Calculated properties

At the PBEsol+D3 level, LiInS2 (R-3m) shows a volume of the conventional unit cell (hexagonal axes, 12 atoms) of 217.3 Å³.